Formula  Space group  Method  Result
AgAsNa2Se4  I-4  r2SCAN+D3(BJ)  cell volume V (Z = 2) 410.3 Å³
Al3La3O12Sc2  Ia-3d  r²SCAN  cell volume V (Z = 8) 2059 Å³
CoFe4Ta5  P4/mmm  PET-OMat-S (machine-learned potential)  cell volume V 144.1 Å³; number of atoms in the cell 10
GaSb11  Cm  LDA  cell volume V 682.8 Å³; number of atoms in the cell 24
Ca3YMg2C6P4  P3m1  r²SCAN  cell volume V 282.4 Å³; number of formula units Z 1; volume per atom 17.65 Å³
AlAs2In3Sb2  P-4m2  PBEsol  cell volume V 237.1 Å³; number of formula units Z 1
magnesium thioaluminate  Fd-3m  PBEsol  cell volume V (Z = 8) 1047 Å³
rock-salt CsBr  Fm-3m  r²SCAN  cell volume V 392.3 Å³; number of atoms in the cell 8; volume per atom 49.04 Å³
CdCu2SSe3Sn  Cm  MACE-MPA-0 (machine-learned potential)  cell volume V 390.5 Å³; number of atoms in the cell 16
As2Mn2Sr  P-3m1  r2SCAN+D4  cell volume V 117.3 Å³; number of formula units Z 1
Ta2Nb2SiP7  P1  PET-OMat-S (machine-learned potential)  cell volume V 196.0 Å³; number of formula units Z 1; volume per atom 16.33 Å³
Li5S4Sb  R-3m  r²SCAN  cell volume V (hexagonal axes) 1076 Å³; number of atoms in the cell 60